crystal	space group	functional	unit cell volume (hexagonal axes, Z = 3) [Å³]
BAl3PSb3	R3m	HSE06	596.8